Simulation summary

r2SCAN, harmonic, at constant volume gives CrO2 in Pbcn a harmonic heat capacity at 298 K by r2SCAN of 54.0 J/(mol K). r2SCAN, harmonic, at constant volume predicts that Pd3K2Te4 in Fddd, no. 70 (element: K) has a harmonic heat capacity at 298 K by r2SCAN of 218.7 J/(mol K). r2SCAN, harmonic, at constant volume gives VNa5O5 in Pbcm, no. 57 a harmonic heat capacity at 298 K by r2SCAN of 224 J/(mol K). r2SCAN, harmonic, at constant volume gives Al2CaSiN4 in I-42m, no. 121 a harmonic heat capacity at 298 K by r2SCAN of 127.2 J/(mol K). r2SCAN, harmonic, at constant volume gives Os8Hf7Sc in Pm-3m, no. 221 a harmonic heat capacity at 298 K by r2SCAN of 381 J/(mol K). r2SCAN+rVV10, harmonic, at constant volume gives SnGeS3 in P2_1/m, no. 11 a harmonic heat capacity at 298 K by r2SCAN of 113.0 J/(mol K). r2SCAN, harmonic, at constant volume predicts that beta-ZrSi in Cmcm has a harmonic heat capacity at 298 K by r2SCAN of 43.6 J/(mol K). r2SCAN+rVV10, harmonic, at constant volume gives Ba2La2Se5 in Cmcm a harmonic heat capacity at 298 K by r2SCAN of 218.7 J/(mol K). r2SCAN, harmonic, at constant volume predicts that InRhMg in P4_2/mmc, no. 131 (at: M) has a harmonic heat capacity at 298 K by r2SCAN of 70.5 J/(mol K). r2SCAN, harmonic, at constant volume predicts that PtNiGe2 in P2_1/m, no. 11 has a harmonic heat capacity at 298 K by r2SCAN of 94.4 J/(mol K). r2SCAN, harmonic, at constant volume predicts that CuSr2O2Cl in R-3m, no. 166 (element: Cu) has a harmonic heat capacity at 298 K by r2SCAN of 130.8 J/(mol K). harmonic phonons (r2SCAN, with PBEsol+U's Born charges) gives Ca2VO3 in P-3m1 a harmonic heat capacity at 298 K by r2SCAN of 121.8 J/(mol K). r2SCAN, harmonic, at constant volume predicts that Cu2Ni5Ta in I4/mmm, no. 139 has a harmonic heat capacity at 298 K by r2SCAN of 185.6 J/(mol K). r2SCAN, harmonic, at constant volume gives atokite (SnPd3) (element: Pd) a harmonic heat capacity at 298 K by r2SCAN of 96.4 J/(mol K). r2SCAN, harmonic, at constant volume predicts that Al23LuB48 in R-3m, no. 166 (element: Lu) has a harmonic heat capacity at 298 K by r2SCAN of 1138 J/(mol K). r2SCAN+rVV10, harmonic, at constant volume predicts that Cd4ZnTe5 in R3m has a harmonic heat capacity at 298 K by r2SCAN of 243 J/(mol K). r2SCAN, harmonic, at constant volume gives TlTi2C MAX phase a harmonic heat capacity at 298 K by r2SCAN of 81.2 J/(mol K). r2SCAN+rVV10, harmonic, at constant volume predicts that Be4MgSe4S in R3m, no. 160 (element: Mg) has a harmonic heat capacity at 298 K by r2SCAN of 202 J/(mol K). r2SCAN+rVV10, harmonic, at constant volume predicts that SnGa2CdP4 in I-4, no. 82 has a harmonic heat capacity at 298 K by r2SCAN of 176.8 J/(mol K). r2SCAN, harmonic, at constant volume predicts that HoGa2 (holmium digallide) in P6/mmm, no. 191 (element: Ga) has a harmonic heat capacity at 298 K by r2SCAN of 71.4 J/(mol K). r2SCAN, harmonic, at constant volume predicts that HfTaSi in I4/mmm has a harmonic heat capacity at 298 K by r2SCAN of 68.1 J/(mol K). r2SCAN, harmonic, at constant volume gives TlMgF3 (thallium magnesium trifluoride) in Pm-3m, no. 221 a harmonic heat capacity at 298 K by r2SCAN of 111.0 J/(mol K). r2SCAN, harmonic, at constant volume gives V3Ru5CuGe in Cm a harmonic heat capacity at 298 K by r2SCAN of 230 J/(mol K). r2SCAN, harmonic, at constant volume gives Ga3NiY4 in Pmm2, no. 25 a harmonic heat capacity at 298 K by r2SCAN of 192.8 J/(mol K).